Computed values

CoO₂ in C2/m, monoclinic
functional: r2SCAN+U
largest atomic moment: 0.88 μB
magnetisation: 0.00 T
lead of parallel spins over the best other order: -11 meV per magnetic atom

MgMn2P2 in P-3m1
functional: HSEsol
remark: doubtful
shear modulus (Hill average): 29.26 GPa
Young's modulus (Hill average): 77.08 GPa
elastic constant C11: 120.7 GPa
elastic constant C12: 62.59 GPa
elastic constant C13: 40.04 GPa
elastic constant C33: 110.7 GPa

Zn₂CuSr in R-3m, rhombohedral
functional: DFT-r2SCAN
colour CIELAB (L*): 84
colour CIELAB (a*): -3
colour CIELAB (b*): 6
colour CIELAB (C*): 7

CaAu in Cmcm, orthorhombic
functional: DFT-r2SCAN
lowest optical phonon at the zone centre (negative if imaginary): 42.41 cm⁻¹